r2SCAN, harmonic run on La5Se4I (R-3m) finished: ω_max (r2SCAN) = 185 cm-1, minimum r2SCAN phonon frequency at cell-doubling zone-boundary points (negative if imaginary) = 23 cm-1, ω_upper/ω_lower of the lowest phonon gap (r2SCAN, 1 for no gap) = 1.247